First-principles data

## trigonal HfSSe (#156)
optB88-vdW results
calculated smallest direct gap: 1.000 eV

## ZrSnS2Se2 (Pmn21), sheet, 1 layer
HSE06+D3(BJ) results
calculated smallest direct gap: 1.622 eV

## monoclinic CBr3F3Ge (#12)
HSEsol results
calculated smallest direct gap: 4.843 eV
hole mass (harmonic mean over directions): 2.129 m_e

## tetragonal BaSr2AlO4F (#140), (110) biaxial strain, ε = -1.6%
DD-PBE0 results
calculated smallest direct gap: 7.452 eV